r2SCAN+rVV10 gives CrSn4C5 (P3m1) a volume of the unit cell (Z = 1) of 151.4 Å³ and a volume per atom of 15.14 Å³. r²SCAN predicts that Ba1 Si2 Y1 (Cmcm, no. 63) has a volume of the unit cell (Z = 4) of 433.8 Å³ and a volume per atom of 27.11 Å³. HSEsol gives pyrite-type MgTe$_2$ (Pa$\bar{3}$, no. 205) a volume of the unit cell (Z = 4) of 341.6 Å³ and a volume per atom of 28.47 Å³. r²SCAN gives Mg1 O1 (P3m1, no. 156) a volume of the unit cell of 118.2 Å³, a number of formula units Z of 5 and a volume per atom of 11.82 Å³. PBE+D3(BJ) gives Hf1 Pt1 S2 Se2 (P2/m, no. 10) a volume of the unit cell (Z = 1) of 128.7 Å³ and a volume per atom of 21.45 Å³. r²SCAN predicts that Al1 Mn4 Nb1 (F$\bar{4}$3m, no. 216) has a volume of the unit cell of 373.8 Å³ and a number of atoms in the cell of 24. PET-OMat-S (machine-learned potential) gives Co1 Fe1 Pt2 (Pmmm, no. 47) a volume of the unit cell of 52.41 Å³, a number of atoms in the cell of 4 and a volume per atom of 13.10 Å³. SCAN gives Al1 In5 P6 (P$\bar{4}$m2, no. 115) a volume of the unit cell (12 atoms) of 295.0 Å³. MACE-MPA-0 (machine-learned potential) predicts that In1 Li1 S1 (C2/m, no. 12) has a volume of the unit cell of 637.6 Å³, a number of atoms in the cell of 24 and a volume per atom of 26.57 Å³. LDA gives GaAlBN3 (Cm) a volume of the unit cell of 219.3 Å³, a number of formula units Z of 4 and a volume per atom of 9.138 Å³. PBE+D3 predicts that Cl6 Mg2 Zn1 (C2/m, no. 12) (remark: doubtful: the cell isn't fully relaxed) has a volume of the unit cell (18 atoms) of 400.1 Å³. MACE-MPA-0 (machine-learned potential) gives Li1 S2 Sm1 (R$\bar{3}$m, no. 166) a volume of the unit cell (hexagonal axes, 12 atoms) of 258.4 Å³ and a volume per atom of 21.54 Å³. LDA predicts that Mg1 O2 Zn1 (C2/c, no. 15) has a volume of the unit cell of 295.1 Å³, a number of formula units Z of 8 and a volume per atom of 9.223 Å³. r²SCAN predicts that Cl1 F5 Tc1 Tl2 (I4mm, no. 107) has a volume of the unit cell (18 atoms) of 349.4 Å³. r²SCAN predicts that BaBi3O4SeI (Pm) has a volume of the unit cell (20 atoms) of 452.0 Å³ and a volume per atom of 22.60 Å³. r²SCAN predicts that Li1 Lu1 O6 Si2 (C2/c, no. 15) has a volume of the unit cell (Z = 4) of 469.6 Å³. PBEsol gives Cl5 Cs1 F1 Tc1 Tl1 (Imm2, no. 44) a volume of the unit cell of 465.9 Å³, a number of atoms in the cell of 18 and a volume per atom of 25.88 Å³. r²SCAN predicts that Ca1 F5 Li3 (Cmcm, no. 63) has a volume of the unit cell (Z = 4) of 360.0 Å³. r²SCAN predicts that O2 Si1 (I$\bar{4}$, no. 82) has a volume of the unit cell (36 atoms) of 504.7 Å³. PBE predicts that B1 SrSe has a volume of the unit cell of 251.3 Å³ and a number of formula units Z of 4. OFR2 gives Ni1 Sc1 Zn4 (P$\bar{6}$m2, no. 187) a volume of the unit cell of 87.70 Å³ and a number of atoms in the cell of 6. PBE predicts that 6R-CaSi$_2$ has a volume of the unit cell (hexagonal axes, Z = 6) of 395.4 Å³. r2SCAN+rVV10 gives Au2 Mn1 (Cmcm, no. 63) a volume of the unit cell of 198.5 Å³, a number of formula units Z of 4 and a volume per atom of 16.54 Å³. PET-OMat-S (machine-learned potential) gives Ag1 Au1 Co1 Ni1 Sn4 (Cm, no. 8) a volume of the unit cell of 322.5 Å³ and a number of formula units Z of 2. LDA predicts that Hg1 S2 Zn1 (R3m, no. 160) has a volume of the unit cell (hexagonal axes) of 256.9 Å³, a number of formula units Z of 3 and a volume per atom of 21.40 Å³. GFN1-xTB (tight binding) predicts that Ge2 Si1 Sn1 (Fmm2, no. 42) has a volume of the unit cell of 304.1 Å³ and a number of formula units Z of 4. r²SCAN gives Au9 Ba8 Bi9 (P6$_3$mc, no. 186) a volume of the unit cell of 1785 Å³ and a number of formula units Z of 2. r²SCAN predicts that Al1 Cd1 Pt2 (P4/mmm, no. 123) has a volume of the unit cell of 62.82 Å³ and a number of atoms in the cell of 4. r²SCAN predicts that C2 Ta1 Ti2 Zn1 (P6$_3$/mmc, no. 194) has a volume of the unit cell (Z = 2) of 154.7 Å³. r2SCAN+U gives AgNiCo3O8 (C2/m) a volume of the unit cell (Z = 2) of 297.7 Å³. WC predicts that As1 Ca2 Cl1 S2 Sr2 (Imm2, no. 44) has a volume of the unit cell (16 atoms) of 416.3 Å³. PBEsol gives Co1 Mn1 (Pm$\bar{3}$m, no. 221) a volume of the unit cell of 22.16 Å³, a number of atoms in the cell of 2 and a volume per atom of 11.08 Å³.